crystal; space group; method; result
ThFr₃F₇; Cm; DFT (r2SCAN); "unit cell volume (Z = 2) 581.9 Å³; volume per atom 26.45 Å³"
TlCsGeCl₅Br; Imm2; SevenNet-0 (machine-learned potential); "unit cell volume (Z = 2) 586.8 Å³; volume per atom 32.60 Å³"
Sr2MgIr4Ga3; P-4m2; DFT (r2SCAN); unit cell volume (Z = 1) 192.5 Å³
PbSiCSn; P3m1; rev-vdW-DF2; unit cell volume (Z = 2) 167.7 Å³
SnZrS₂Te₂; P3m1; DFT (LDA); "unit cell volume 152.9 Å³; number of atoms in the cell 6"
LaAu2Ge2; I4/mmm; HSEsol; "unit cell volume 203.1 Å³; number of formula units Z 2"
Sr8GaAl11O24Se2; P-4; DFT (r2SCAN); "unit cell volume 813.7 Å³; number of atoms in the cell 46"
Sc₂SbPO₆; R3m; DFT (r2SCAN); "unit cell volume (hexagonal axes, Z = 3) 438.7 Å³; volume per atom 14.62 Å³"
Co₄MgY₄Li; P4/mbm; DFT (r2SCAN); "unit cell volume 416.0 Å³; number of atoms in the cell 20"
AlGa₂Ti₄Ge₅; I4̄m2; DFT (r2SCAN); "unit cell volume (24 atoms) 381.8 Å³; volume per atom 15.91 Å³"
parascandolaite (MgKF₃); -; PET-OMat-S (machine-learned potential); "unit cell volume (5 atoms) 66.57 Å³; volume per atom 13.31 Å³"
NaSi₄As₅; P2₁/m; r2SCAN+rVV10; "unit cell volume 478.8 Å³; number of formula units Z 2; volume per atom 23.94 Å³"
CsK2Au3Sb2; R-3m; PBEsol+D3; "unit cell volume (hexagonal axes) 693.6 Å³; number of atoms in the cell 24"
Ti₂SrBaO₆; I4mm; DFT (PBE); "unit cell volume 257.6 Å³; number of atoms in the cell 20"
CuGaBPO6; Cc; hybrid DFT (HSE06); unit cell volume (Z = 4) 599.6 Å³
AuSc₂Mg; Fm3̄m; hybrid DFT (HSE06); "unit cell volume 329.3 Å³; number of atoms in the cell 16"